Calculated properties

| formula | symmetry | case | functional | remark | result |
|---|---|---|---|---|---|
| AgInGeS4 | I-4 | - | r²SCAN+rVV10 | - | convex hull distance ΔE_hull 4 meV atom⁻¹; cohesive energy Ec 3.66 eV per atom; volumetric mass density 4.16 g cm⁻³ |
| Zr2TiSe4 | C2/m | - | DFT (r2SCAN) | metallic, and in good metals electrons carry most of the heat | K/G 1.66; speed of sound (longitudinal) 4.72 km s⁻¹; transverse sound velocity 2.73 km s⁻¹; Debye sound velocity vD 3.03 km s⁻¹; TD 322 K; minimum lattice contribution to the thermal conductivity 0.72 W/mK |
| Al2AsCuSe2 | #119 | at 300 kelvin | DFT (r2SCAN) | - | median heat-carrier speed in the least thermally conductive direction 2.3 km s⁻¹; median relaxation time of heat-carrying phonons along the lowest-κ direction 86 ps |
| GeMnO4 | #109 | start: r²SCAN | spin-polarised G0W0@r²SCAN (with PBEsol+U's spin-orbit coupling added) | - | conduction band edge spin splitting (r2SCAN+G0W0 with SOC) 0.00 eV; spin-orbit-corrected offset of the lowest empty d level above EC in single-shot GW starting from r2SCAN 0.00 eV |
| C12H12N2O2 | #14 | - | r²SCAN+rVV10 | - | bulk modulus 15 GPa |
| BaV8O16 | P-1 | - | r²SCAN+U | - | convex hull distance ΔE_hull 5 meV atom⁻¹; volumetric mass density 4.57 g cm⁻³ |
| Cu4PtZn5 | #123 | - | DFT (r2SCAN) | - | N_5d(EF) of Pt in states/(eV·Pt atom) 0.22; N_3d(EF) of Cu in states/(eV·Cu atom) 0.066; N_3d(EF) of Zn in states/(eV·Zn atom) 0.007 |
| cubic spinel CdIn2O4(100) surface | - | - | HSE06, as a correction to r²SCAN+rVV10 | - | surface ionization energy I from DFT-HSE06 6.91 eV; E_vac − E_CBM (HSE06, most stable face) 4.34 eV |
| AuPdY2(10-1) surface | #11 | Au termination above Y | DFT (r2SCAN) | - | outward shift δz of outer Au atoms with respect to mid-slab -0.20 Å |
| Ni2Pt6Sn | #12 | - | DFT (r2SCAN) | - | plasma frequency ωp 2.70 eV; root-mean-square Fermi velocity 2.27 ×10⁵ m/s; ρλ 17.5 ×10⁻¹⁶ Ω m²; minimum unscreened plasma frequency 1.97 eV; maximum Drude plasma frequency 3.14 eV; electrical resistivity times electron mean free path (ρ·λ) for transport along the best axis 14.4 ×10⁻¹⁶ Ω m² |
| NaBaUO4 | I4mm | - | r²SCAN+U shifted to the HSE06 gap | - | n(0) 1.89; high-frequency dielectric constant 3.56; refractive index at 589 nm 1.92; optical birefringence (λ → ∞) 0.076; Δn(589 nm) 0.078; Vd 34 |
| CoO14S2Te2Y2 | #2 | - | r²SCAN+U | - | average on-site plus induced spin moment μs per Co 3 μ_B |
| Al3In2P2Sb3 | #160 | - | CAM-B3LYP | - | computed bandgap 2.91 eV |
| Ca2STe3Th | #38 | - | hybrid DFT (HSE06) | - | computed bandgap 1.95 eV |
| GaHfPd6(110) surface | #123 | - | DFT (r2SCAN) | - | surface energy per unit area 1.82 J/m2 |
| CaMg2Bi2(0001) on a NdSF(001) substrate | - | - | r²SCAN+rVV10 | - | interfacial work of separation 0.76 J/m2; minimum interfacial distance 2.50 Å |